r²SCAN+rVV10 predicts that PtTe (P4₂/mmc) has a CIELAB lightness L* of 76, a CIE 1976 a* coordinate of -2, a color parameter b* of 0.00 and a C* (CIELAB color) of 2.
r²SCAN+rVV10 with HSE06 band edges gives the point defect V_O in α-Hf(HPO₄)₂·H₂O (Wyckoff site 4e at 0.27, 0.72, 0.77, growth conditions giving the lowest defect formation energy) (remark: further charges may be stable; From another starting structure this defect rearranged the whole cell, so a lower form exists, its energies are upper limits, and its levels may be wrong) an E_form (E_F at midgap) of 1.58 eV.
r2SCAN predicts that Y4NiGe8 (Pmm2) has a first-step mass gain due to Al uptake of 4.1 %.
r²SCAN+U gives SrNi(PO₄)₂ (C2/m) an E_above_hull of 136 meV per atom and a volumetric mass density of 3.92 g/cm³.
r2SCAN predicts that Ta₄W₃ (P6/mmm) has a magnetic moment of 0.00 Bohr magnetons per atom.
HSE06 gives Ni(O2)F (C2221) a magnitude of the largest Ni magnetic moment within atomic spheres of 1.55 μB and a magnitude of the largest O magnetic moment within atomic spheres of 0.24 μB.
PBE0 gives CsLuZnF6 (Pnma) a computed electronic band gap of 8.20 eV.
r2SCAN predicts that Sc₂TiInC (P4/mmm) has a number of electrons in occupied 3d states per Sc atom of 1.8, a centroid of the occupied Sc 3d PDOS (E_F = 0) of -2.17 eV, a number of electrons in occupied 3d states per Ti atom of 2.7, a centroid of the occupied Ti 3d PDOS (E_F = 0) of -1.85 eV, a number of electrons in occupied 5s states per In atom of 1.2 and a centroid of the occupied In 5s PDOS (E_F = 0) of -6.10 eV.
r2SCAN predicts that VMo2Si (Ama2) has a Re ε_r at 633 nm wavelength of 6.0 and an imaginary permittivity ε″ at 633 nm of 38.
r2SCAN predicts that CsTl₂(CO₃)₂ (P1̄) has an ε_2^inter(3 eV) of 1.2 and an ε_2^inter(5 eV) of 1.5.
PBEsol predicts that Mg₆SnS₈ (Fm3̄m) has a lowest zone-center optical phonon frequency (negative if imaginary) of 102.9 1/cm, an average ε_∞ of 5.822, a mean long-wavelength refractive index of 2.413 and an extraordinary minus ordinary refractive index of 0.000.
r2SCAN gives LaMg₂Cu₂Ge₂ (R3̄m) a (ρλ)_max (worst transport axis) of 25.1 ×10⁻¹⁶ Ω m².